First-principles data

According to HSE06 hybrid DFT, hexagonal YCo3B2 (P6/mmm) (at a pressure of 20 GPa) has a mean density of states in a window of roughly ±0.2 eV centred on E_F of 0.287 states/eV per atom.

According to LAK, Nb3Sb (Pm-3n) (remark: doubtful: the average over energy may be far from the value at the Fermi level itself, and can even change the other way) has a mean density of states in a window of roughly ±0.2 eV centred on E_F of 0.414 states/eV per atom.

According to r2SCAN+SOC, TaAs2 (I4/mmm) has a mean density of states in a window of roughly ±0.2 eV centred on E_F of 0.429 states/eV per atom and a mean Fermi speed of 9.051 10⁵ m/s.

According to LAK, hexagonal CoCuSn3 (P63mc) has a mean density of states in a window of roughly ±0.2 eV centred on E_F of 0.347 states/eV per atom.

At the DFT-LDA level, PdAu4Sn (C2/m) shows a mean density of states in a window of roughly ±0.2 eV centred on E_F of 0.342 states/eV per atom.

According to HSE06 hybrid DFT, the (001) surface of CoCrP2 (P21/m) (17.3 Å film) has a mean density of states in a window of roughly ±0.2 eV centred on E_F of 0.437 states/eV per atom.

At the r2SCAN meta-GGA level, the (010) surface of NbV2C (Cmcm) (13.2 Å film) shows a mean density of states in a window of roughly ±0.2 eV centred on E_F of 0.667 states/eV per atom.

At the TM level, NiAgIn (Imma) shows a mean density of states in a window of roughly ±0.2 eV centred on E_F of 0.472 states/eV per atom.

According to HSE06 hybrid DFT, L12 Ni3Sn (Pm-3m) (-0.8% uniaxial strain along [001]) has a mean density of states in a window of roughly ±0.2 eV centred on E_F of 0.418 states/eV per atom, a mean Fermi speed of 2.350 10⁵ m/s, a total energy per atom referenced to zero strain of 0.422 meV atom⁻¹ and a σ (uniaxial, tension positive) of -1.303 GPa.

At the HISS level, the (100) tetragonal Fe3Al4 surface (I4/mmm) (5.9 Å thick layer) (remark: doubtful: the cells may be in different spin or electronic states, so their differences needn't come from the stated change) shows a mean density of states in a window of roughly ±0.2 eV centred on E_F of 0.245 states/eV per atom, a spin polarization near the Fermi level of -28.31 % and a largest local spin magnetic moment μ_spin of 3.009 μB.

According to WC, TiAuAl (P63/mmc) has a mean density of states in a window of roughly ±0.2 eV centred on E_F of 0.940 states/eV per atom.

According to SCAN, TiNiCuAl (F-43m) (at 8 GPa) has a mean density of states in a window of roughly ±0.2 eV centred on E_F of 0.458 states/eV per atom and a mean Fermi speed of 3.496 10⁵ m/s.

According to SCAN+rVV10, Rb2NaSmCl6 (Fm-3m) has a mean density of states in a window of roughly ±0.2 eV centred on E_F of 0.894 states/eV per atom, a spin polarization near the Fermi level of 100 % and a largest local spin magnetic moment μ_spin of 5.062 μB.

According to MS0, hexagonal Ti2ZrAl6 (P6/mmm) has a mean density of states in a window of roughly ±0.2 eV centred on E_F of 0.710 states/eV per atom.

According to vdW-DF-C09, orthorhombic Zr5In (Cmmm) has a mean density of states in a window of roughly ±0.2 eV centred on E_F of 1.129 states/eV per atom.

At the r2SCAN+SOC level, orthorhombic ScMgLa2 (Pmm2) shows a mean density of states in a window of roughly ±0.2 eV centred on E_F of 1.344 states/eV per atom and a mean Fermi speed of 2.367 10⁵ m/s.

At the DFT-LDA level, cubic FeIr7 (Fm-3m) (at a pressure of 20 GPa) (remark: not the ground state; doubtful) shows a mean density of states in a window of roughly ±0.2 eV centred on E_F of 1.054 states/eV per atom.

According to HSE06 hybrid DFT, a (001) film of Pt6Ni2Al (about 8 Å thick (on the ordered crystal's own axes), with Rh for the outermost Pt) has a mean density of states in a window of roughly ±0.2 eV centred on E_F of 0.744 states/eV per atom.

At the LAK level, orthorhombic MoRu2B4 (Immm) shows a mean density of states in a window of roughly ±0.2 eV centred on E_F of 0.439 states/eV per atom.

According to r2SCAN+rVV10, PdSn (P213) has a mean density of states in a window of roughly ±0.2 eV centred on E_F of 0.270 states/eV per atom.

According to r2SCAN meta-GGA, hexagonal LiCu6In (P-6m2) has a mean density of states in a window of roughly ±0.2 eV centred on E_F of 0.218 states/eV per atom.

At the r2SCAN meta-GGA level, trigonal Ti2N (P-3m1) (cell parameters taken from Hf2N) (remark: doubtful: a control may not isolate what it is meant to, or may not be quite as described) shows a mean density of states in a window of roughly ±0.2 eV centred on E_F of 0.846 states/eV per atom, a direction-averaged ω_p of 3.150 eV, a free-carrier plasma energy in the ab plane of 3.060 eV, a c-axis Drude plasma frequency of 3.322 eV, a ρ × λ (directional average) of 13.75 10⁻¹⁶ Ω m² and a basal-plane ρλ of 14.20 10⁻¹⁶ Ω m².

At the DFT (PBEsol) level, Zr2CoNiPb2 (P-4m2) shows a mean density of states in a window of roughly ±0.2 eV centred on E_F of 1.047 states/eV per atom, a spin polarization near the Fermi level of -34.34 %, a Voigt–Reuss–Hill shear modulus of 49.98 GPa, a Young's modulus (Voigt–Reuss–Hill average) of 132.2 GPa, an elastic stiffness constant C11 of 186.5 GPa and an elastic stiffness constant C12 of 109.8 GPa.

According to AM05, VRh (P4/mmm) (at 12 GPa) has a mean density of states in a window of roughly ±0.2 eV centred on E_F of 1.017 states/eV per atom and a mean Fermi speed of 4.683 10⁵ m/s.

According to SCAN+rVV10, orthorhombic LaSn (Cmcm) has a mean density of states in a window of roughly ±0.2 eV centred on E_F of 0.737 states/eV per atom and a mean Fermi speed of 3.625 10⁵ m/s.

According to MS2, cubic MgYPdAg (F-43m) has a mean density of states in a window of roughly ±0.2 eV centred on E_F of 0.632 states/eV per atom and a mean Fermi speed of 6.102 10⁵ m/s.

According to MS0, orthorhombic Ru2CuAl6 (Immm) (cell parameters taken from Ag2CuAl6) has a mean density of states in a window of roughly ±0.2 eV centred on E_F of 0.486 states/eV per atom.

According to rSCAN, hexagonal SrPtP (P-6m2) has a mean density of states in a window of roughly ±0.2 eV centred on E_F of 0.431 states/eV per atom and a mean Fermi speed of 6.387 10⁵ m/s.

According to rVV10, tetragonal HfZrZnIn (I4/mmm) has a mean density of states in a window of roughly ±0.2 eV centred on E_F of 0.854 states/eV per atom.

At the r2SCAN meta-GGA level, orthorhombic Zr2AuZn (Pmmm) shows a mean density of states in a window of roughly ±0.2 eV centred on E_F of 0.798 states/eV per atom, a mean Fermi speed of 4.775 10⁵ m/s, a direction-averaged ω_p of 5.772 eV and a ρ × λ (directional average) of 8.812 10⁻¹⁶ Ω m².

At the HSE06 hybrid DFT level, cubic TaNi5 (F-43m) shows a mean density of states in a window of roughly ±0.2 eV centred on E_F of 0.435 states/eV per atom.

At the r2SCAN meta-GGA level, trigonal TiNb3C2P2 (P3m1) shows a mean density of states in a window of roughly ±0.2 eV centred on E_F of 0.274 states/eV per atom.